NaCl-type SrTe by DFT (r2SCAN) → formation enthalpy -2.04 eV atom⁻¹